DFT results

## Ca3ScAg4 in P4/mmm
DFT-r2SCAN results
stiffness coefficient c11: 69.8 GPa
stiffness coefficient c12: 40.2 GPa
stiffness coefficient c13: 35.9 GPa
stiffness coefficient c33: 69.3 GPa
stiffness coefficient c44: 19.2 GPa
stiffness coefficient c66: 26.8 GPa

## cubic cesium cadmium trichloride in Pm-3m
r²SCAN+rVV10 results
stiffness coefficient c11: 69.9 GPa
stiffness coefficient c12: 22.8 GPa
stiffness coefficient c44: 15.8 GPa

## Mg3In4 in Cmmm
DFT-r2SCAN results
stiffness coefficient c44: 14.0 GPa
stiffness coefficient c55: 24.4 GPa
stiffness coefficient c66: 14.6 GPa

## Sc8InS4 in I4/m
DFT-r2SCAN results
stiffness coefficient c11: 124 GPa
stiffness coefficient c12: 60.6 GPa
stiffness coefficient c13: 51.5 GPa
stiffness coefficient c33: 156 GPa
stiffness coefficient c44: 54.9 GPa
stiffness coefficient c66: 39.9 GPa

## Zr5TiZn6 in Cmmm
DFT-r2SCAN results
stiffness coefficient c11: 202 GPa
stiffness coefficient c12: 40.7 GPa
stiffness coefficient c13: 95.0 GPa
stiffness coefficient c22: 201 GPa
stiffness coefficient c23: 94.9 GPa
stiffness coefficient c33: 147 GPa

## C12H12CuN10O6 in P-1
r²SCAN+rVV10 results
stiffness coefficient c45: 0.8 GPa
stiffness coefficient c46: -0.5 GPa
stiffness coefficient c56: -2.1 GPa

## Ti4NiAg in P4/mmm
DFT-r2SCAN results
stiffness coefficient c11: 222 GPa
stiffness coefficient c12: 67.0 GPa
stiffness coefficient c13: 111 GPa
stiffness coefficient c33: 158 GPa
stiffness coefficient c44: 78.5 GPa
stiffness coefficient c66: 43.2 GPa

## C14H14CoN2O8 in P-1
r²SCAN+rVV10 results
stiffness coefficient c11: 44.3 GPa
stiffness coefficient c12: 17.8 GPa
stiffness coefficient c13: 28.6 GPa
stiffness coefficient c22: 25.4 GPa
stiffness coefficient c23: 24.2 GPa
stiffness coefficient c33: 163 GPa

## BaSr2Y2Cu2PtO10 in Cm
DFT-r2SCAN results
stiffness coefficient c11: 249 GPa
stiffness coefficient c12: 79.8 GPa
stiffness coefficient c13: 88.2 GPa
stiffness coefficient c22: 230 GPa
stiffness coefficient c23: 58.2 GPa
stiffness coefficient c33: 144 GPa

## HoNiGa4 in Cmcm
DFT-r2SCAN results
stiffness coefficient c44: 45.7 GPa
stiffness coefficient c55: 70.9 GPa
stiffness coefficient c66: 50.7 GPa

## C20H14N4O4 in P-1
r²SCAN+rVV10 results
stiffness coefficient c44: 12.9 GPa
stiffness coefficient c55: 3.2 GPa
stiffness coefficient c66: 5.3 GPa
stiffness coefficient c14: 1.5 GPa
stiffness coefficient c15: -0.8 GPa
stiffness coefficient c16: 0.8 GPa

## Sr2P2TeO9 in P-1
DFT-r2SCAN results
stiffness coefficient c11: 115 GPa
stiffness coefficient c12: 26.0 GPa
stiffness coefficient c13: 39.6 GPa
stiffness coefficient c22: 135 GPa
stiffness coefficient c23: 36.6 GPa
stiffness coefficient c33: 88.0 GPa

## Zr4RhPd3 in Pm
DFT-r2SCAN results
stiffness coefficient c46: 1.1 GPa

## double perovskite Sr2TbRuO6
DFT-r2SCAN results
stiffness coefficient c46: 5.5 GPa

## strontium dodecaaluminate (SrAl12O19) in P63mc
DFT-r2SCAN results
stiffness coefficient c11: 438 GPa
stiffness coefficient c12: 164 GPa
stiffness coefficient c13: 97.9 GPa
stiffness coefficient c33: 307 GPa
stiffness coefficient c44: 112 GPa

## C8H20AlNO in P-1
r²SCAN+rVV10 results
stiffness coefficient c24: -0.3 GPa
stiffness coefficient c25: -2.9 GPa
stiffness coefficient c26: -3.4 GPa
stiffness coefficient c34: -0.2 GPa
stiffness coefficient c35: 3.2 GPa
stiffness coefficient c36: 0.7 GPa